Simulation summary

1. Bi4O9B2 [No. 14]: r2SCAN isochoric heat capacity (50 K) 76 J/(mol K), isochoric heat capacity (100 K) 150 J/(mol K), isochoric heat capacity (200 K) 231 J/(mol K), isochoric heat capacity (298 K) 276 J/(mol K), isochoric heat capacity (600 K) 336 J/(mol K), isochoric heat capacity (1000 K) 358 J/(mol K)
2. ordered ScP0.25Sb0.75 [No. 65]: r2SCAN lowest optical phonon at the zone centre (negative if imaginary) 82.93 cm⁻¹, mean linear thermal expansion coefficient at 300 K 11.46 10⁻⁶/K, mean Grüneisen parameter at 300 K 1.599, heat capacity at constant pressure at 300 K 47.90 J/(mol K), entropy at 298.15 K 65.36 J/(mol K)
3. CuGaGeTe4 [I-4]: r2SCAN+rVV10 isochoric heat capacity (50 K) 76.3 J/(mol K), isochoric heat capacity (100 K) 129.5 J/(mol K), isochoric heat capacity (200 K) 160.3 J/(mol K), isochoric heat capacity (298 K) 168.0 J/(mol K), isochoric heat capacity (600 K) 172.9 J/(mol K), isochoric heat capacity (1000 K) 174.3 J/(mol K)
4. La2IrO6 (lanthanum iridium oxide) [No. 19]: a learned potential, harmonic, at constant volume, without any electrons' part, on a structure that the potential relaxed and DFT didn't harmonic heat capacity at 298 K by a learned potential 177.3 J/(mol K)
5. La2NiGe3 [Fmmm]: r2SCAN energy above hull 0.0 meV/atom, cohesive energy 4.90 eV/atom, states at Fermi level 0.52 per eV per atom, unenhanced Sommerfeld coefficient 7.38 mJ/(mol K²), density 6.88 g/cm³
6. Ba-Ir-Pd-Ga compound BaIrPdGa2 [No. 129]: r2SCAN energy above hull 75 meV/atom, cohesive energy 4.41 eV/atom, states at Fermi level 0.53 per eV per atom, unenhanced Sommerfeld coefficient 6.30 mJ/(mol K²), density 9.28 g/cm³, formation energy with spin-orbit coupling -0.606 eV/atom
7. PtSnS (platinum tin sulfide) [No. 29]: r2SCAN isochoric heat capacity (50 K) 18.9 J/(mol K), isochoric heat capacity (100 K) 43.2 J/(mol K), isochoric heat capacity (200 K) 63.3 J/(mol K), isochoric heat capacity (298 K) 69.0 J/(mol K), isochoric heat capacity (600 K) 73.2 J/(mol K), isochoric heat capacity (1000 K) 74.4 J/(mol K)
8. Y3NiIn3Ge2 (yttrium nickel indium germanide) [No. 189]: r2SCAN energy above hull 31 meV/atom, cohesive energy 4.26 eV/atom, states at Fermi level 0.49 per eV per atom, unenhanced Sommerfeld coefficient 10.35 mJ/(mol K²), density 6.96 g/cm³
9. V-Mo-Cr compound VMo3Cr4 [No. 47]: r2SCAN energy above hull 160 meV/atom, cohesive energy 4.33 eV/atom, states at Fermi level 0.40 per eV per atom, unenhanced Sommerfeld coefficient 7.52 mJ/(mol K²), density 8.44 g/cm³
10. Zr3Rh4P4 (zirconium rhodium phosphide) [No. 71]: r2SCAN energy above hull 93 meV/atom, cohesive energy 5.95 eV/atom, states at Fermi level 0.41 per eV per atom, unenhanced Sommerfeld coefficient 10.7 mJ/(mol K²), density 8.07 g/cm³
11. Ti-Mo compound Ti4Mo3 [No. 8], -2% biaxial strain parallel to (010): PBEsol+DMFT electronic heat capacity coefficient γ 23.114 mJ/(mol K²)
12. VEuSiO5 [No. 2]: r2SCAN+U energy above hull 0.0 meV/atom, states at Fermi level 0.59 per eV per atom, unenhanced Sommerfeld coefficient 11.12 mJ/(mol K²), density 5.51 g/cm³
13. Fe-Ni-Rh compound FeNiRh2 [No. 119]: r2SCAN energy above hull 58 meV/atom, cohesive energy 5.12 eV/atom, states at Fermi level 1.07 per eV per atom, unenhanced Sommerfeld coefficient 10.08 mJ/(mol K²), density 10.4 g/cm³
14. NaNbS2 (sodium niobium sulfide) [No. 194]: PET-OMAD-S (machine-learned potential) entropy at 298.15 K 100.12 J/(mol K)
15. Cr-Co compound CrCo [No. 51], (001) slab, film thickness 12.9 Å: PBEsol+DMFT electronic heat capacity coefficient γ 7.780 mJ/(mol K²)
16. V-Ni-Pt compound VNiPt [No. 59]: r2SCAN energy above hull 63 meV/atom, cohesive energy 5.42 eV/atom, states at Fermi level 0.69 per eV per atom, unenhanced Sommerfeld coefficient 4.89 mJ/(mol K²), density 13.07 g/cm³, formation energy with spin-orbit coupling -0.410 eV/atom